| Formula | Space group | Method | Remark | Result |
|---|---|---|---|---|
| MgHTe | No. 12 | r2SCAN+rVV10 | - | energy above hull 61 meV/atom; cohesive energy 2.85 eV/atom; density 3.30 g/cm³; formation energy with spin-orbit coupling -0.621 eV/atom |
| RaYb$_{2}$F$_{8}$ | No. 12 | r²SCAN | One compound that might be among its lowest competing phases, Ra4Yb3F17 (structure by analogy, space group P1, with 48 atoms in its primitive cell), went uncalculated, so the energy above the hull may be too low | energy above hull 0.0 meV/atom |
| HoSeF | No. 62 | r²SCAN | 4f levels left out | energy above hull 0.0 meV/atom; density 6.93 g/cm³ |
| C$_{14}$H$_{12}$N$_{2}$NiO$_{4}$ | No. 14 | r2SCAN+rVV10 | - | energy above hull 288 meV/atom; cohesive energy 5.08 eV/atom; density 1.81 g/cm³ |
| C$_{9}$H$_{5}$F$_{3}$Hg | No. 19 | r2SCAN+rVV10 | - | energy above hull 409 meV/atom; cohesive energy 4.88 eV/atom; density 2.92 g/cm³; formation energy with spin-orbit coupling -0.189 eV/atom |
| RbK2ScV2O8 | P-3m1, No. 164 | r²SCAN | - | energy above hull 0.0 meV/atom; cohesive energy 5.55 eV/atom; density 3.35 g/cm³ |
| CsCl$_{5}$ | No. 12 | r2SCAN+rVV10 | - | energy above hull 0.0 meV/atom; cohesive energy 2.19 eV/atom; density 2.86 g/cm³ |
| LaCuOTe | No. 129 | r²SCAN | - | energy above hull 9 meV/atom; cohesive energy 5.32 eV/atom; density 7.02 g/cm³; formation energy with spin-orbit coupling -2.078 eV/atom |
| CsInBr$_{4}$ | No. 62 | r2SCAN+rVV10 | - | energy above hull 41 meV/atom; cohesive energy 2.94 eV/atom; density 3.99 g/cm³ |
| HgFe$_{2}$Cl$_{8}$ | No. 12 | r2SCAN+U+rVV10 | - | energy above hull 71 meV/atom; density 3.37 g/cm³; formation energy with spin-orbit coupling -0.902 eV/atom |
| SmTmS3 | Pnma | r²SCAN | 4f levels left out | energy above hull 9 meV/atom; density 6.34 g/cm³ |
| Rb$_{3}$Dy$_{3}$HfS$_{8}$ | No. 166 | r2SCAN+rVV10 | 4f levels left out | energy above hull 3 meV/atom; density 4.71 g/cm³ |
| Li$_{4}$Fe$_{3}$V$_{3}$W$_{2}$O$_{16}$ | No. 1 | r2SCAN+U | - | energy above hull 43 meV/atom; density 5.48 g/cm³ |
| Sr$_{3}$Cu$_{3}$(PO$_{4}$)$_{4}$ | No. 14 | r2SCAN+U | - | energy above hull 0.0 meV/atom; density 4.03 g/cm³ |
| AgAuBr$_{4}$ | No. 15 | r2SCAN+rVV10 | - | energy above hull 0.0 meV/atom; cohesive energy 2.44 eV/atom; density 6.24 g/cm³; formation energy with spin-orbit coupling -0.292 eV/atom |
| 4H-SrMnO3 | P63/mmc | r2SCAN+U | - | energy above hull 0.0 meV/atom; density 5.42 g/cm³ |
| Tl3Sc3USe8 (thallium scandium uranium selenide) | R-3m | r2SCAN+rVV10 | - | energy above hull 15 meV/atom; cohesive energy 4.61 eV/atom; density 6.44 g/cm³; formation energy with spin-orbit coupling -1.425 eV/atom |
| Ra$_{2}$NCl | No. 166 | r2SCAN+rVV10 | - | energy above hull 0.0 meV/atom; cohesive energy 3.83 eV/atom; density 6.95 g/cm³; formation energy with spin-orbit coupling -1.468 eV/atom |
| C14H16FN5O3 | P-1 | r2SCAN+rVV10 | - | energy above hull 309 meV/atom; cohesive energy 4.77 eV/atom; density 1.59 g/cm³ |
| C8H14ClN3O4 | P-1 | r2SCAN+rVV10 | - | energy above hull 235 meV/atom; cohesive energy 4.44 eV/atom; density 1.54 g/cm³ |
| Na$_{2}$Zn$_{2}$O$_{3}$ | No. 14 | r²SCAN | - | energy above hull 6 meV/atom; cohesive energy 3.52 eV/atom; density 4.20 g/cm³ |
| CsCdScSe$_{3}$ | No. 11 | r2SCAN+rVV10 | - | energy above hull 42 meV/atom; cohesive energy 3.87 eV/atom; density 4.86 g/cm³ |
| BaOs$_{2}$F$_{12}$ | No. 2 | r2SCAN+rVV10 | - | energy above hull 0.0 meV/atom; cohesive energy 4.53 eV/atom; density 6.03 g/cm³; formation energy with spin-orbit coupling -2.524 eV/atom |
| CuPd3O6 | P1 | r2SCAN+U | - | energy above hull 102 meV/atom; density 7.05 g/cm³ |
| C$_{13}$H$_{17}$N$_{3}$O$_{4}$ | No. 2 | r2SCAN+rVV10 | - | energy above hull 290 meV/atom; cohesive energy 4.66 eV/atom; density 1.48 g/cm³ |
| Rb$_{4}$AtBr$_{3}$ | No. 65 | r2SCAN+rVV10 | - | energy above hull 17 meV/atom; density 3.81 g/cm³; formation energy with spin-orbit coupling -1.820 eV/atom |
| AcCd$_{3}$P$_{3}$ | No. 194 | r2SCAN+rVV10 | - | energy above hull 0.0 meV/atom; cohesive energy 3.28 eV/atom; density 6.24 g/cm³; formation energy with spin-orbit coupling -0.638 eV/atom |
| Rb$_{2}$SrCaBr$_{6}$ | No. 14 | r2SCAN+rVV10 | - | energy above hull 19 meV/atom; cohesive energy 3.70 eV/atom; density 3.61 g/cm³ |
| RbScCr$_{2}$O$_{8}$ | No. 164 | r²SCAN | - | energy above hull 0.0 meV/atom; cohesive energy 5.25 eV/atom; density 2.93 g/cm³ |
| InGe2NbO8 | I-4m2 | r²SCAN | - | energy above hull 97 meV/atom; cohesive energy 5.34 eV/atom; density 5.82 g/cm³ |
| SrMgBiF | P4/nmm | r2SCAN+rVV10 | - | energy above hull 14 meV/atom; cohesive energy 3.86 eV/atom; density 5.88 g/cm³; formation energy with spin-orbit coupling -2.045 eV/atom |
| Cs4CoO4 | I-42m | r2SCAN+U+rVV10 | - | energy above hull 116 meV/atom; density 4.15 g/cm³ |